At the PET-MAD-S 1.6 (machine-learned potential) level, trigonal SrMg2P2O8 (No. 147) shows a volume of the conventional unit cell (Z = 1) of 185.6 Å³.

According to PBEsol, tetragonal ZnCdO2 (No. 115) has a volume of the conventional unit cell of 55.57 Å³ and a number of formula units Z of 1.

According to PBEsol, monoclinic CuScW2O8 (No. 3) has a volume of the conventional unit cell of 135.1 Å³ and a number of atoms in the cell of 12.

According to LDA, monoclinic GeSi5 (No. 10) has a volume of the conventional unit cell of 238.8 Å³ and a number of atoms in the cell of 12.

According to r²SCAN, orthorhombic Y3ZrN4 (No. 65) has a volume of the conventional unit cell of 221.3 Å³ and a number of atoms in the cell of 16.

At the MACE-MPA-0+D3(BJ) (machine-learned potential) level, tetragonal Ba4ZrTiSn2O12 (No. 139) shows a volume of the conventional unit cell of 565.6 Å³ and a number of formula units Z of 2.

According to r²SCAN+D4, hexagonal Au2Sb3 (No. 194) has a volume of the conventional unit cell of 240.1 Å³ and a number of atoms in the cell of 10.

According to PBEsol, K2Na2TiTe4 (C222) has a volume of the conventional unit cell (Z = 2) of 703.5 Å³.

According to PBE, tetragonal MnPt3Ge (No. 129) has a volume of the conventional unit cell of 161.4 Å³ and a number of formula units Z of 2.

According to PBE, RbSn4P3O12 (F-43c) has a volume of the conventional unit cell (160 atoms) of 3104 Å³.

At the LDA level, trigonal ordered TiSeS0.5Te0.5 (No. 156) shows a volume of the conventional unit cell (6 atoms) of 128.0 Å³.

At the GFN1-xTB (tight binding) level, orthorhombic ZrTi3O8 (No. 21) shows a volume of the conventional unit cell of 259.9 Å³ and a number of formula units Z of 2.

At the r²SCAN level, tetragonal LaAuGa6 (No. 123) shows a volume of the conventional unit cell of 157.3 Å³ and a number of atoms in the cell of 8.

According to HSE06, monoclinic Sr4Pt (No. 10) has a volume of the conventional unit cell of 234.2 Å³ and a number of atoms in the cell of 5.

According to SevenNet-0 (machine-learned potential), NaYSeS (Cm) has a volume of the conventional unit cell of 590.3 Å³ and a number of formula units Z of 6.

According to MEAM (force field), palladium (Pd) has a volume of the conventional unit cell (4 atoms) of 58.82 Å³.